Calculated properties

Formula  Symmetry  System  Method  Result
rhombohedral CdAlAsSe  R3m  Cu dopant on a Cd site (Cu_{Cd})  r2SCAN+rVV10, against HSE06's band edges  depth of the deepest CTL from the closest band edge 0.80 eV; Cu acceptor level above the valence band maximum 0.80 eV
SrY2O4  Pnma  Ca on Y's site  r2SCAN, against HSE06's band edges  depth of the deepest CTL from the closest band edge 0.97 eV; dopant acceptor ionisation energy from the valence-band edge 0.97 eV